Calculated properties

formula, space group, theory, remark, highest Γ-point phonon frequency of the simulation cell [cm-1]
RuPdSi, "P4/nmm, #129", PET-OMat-S (machine-learned potential), doubtful: it relaxed to a cell whose proportions differ from the given one's by over 8%, 422.9